crystal; symmetry; case; method; intragrain lattice thermal conductivity along a for a grain size of 100 nm [W/m-K]; intragrain lattice thermal conductivity along b for a grain size of 100 nm [W/m-K]; c-axis lattice thermal conductivity of a single 100 nm grain [W/m-K]
Y6PtO12; R-3; at 600 K; DFT (r2SCAN); 1.9; 1.9; 2.1
Ba4Mn3TiO12; R-3m; at 300 K; r2SCAN+U; 3.3; 3.3; 4.3
SrNi2TeO6; R3; at 300 K; r2SCAN+U; 2.9; 2.9; 2.8
Ba4CeMn3O12; R-3m; at 600 K; r2SCAN+U; 1.5; 1.5; 1.6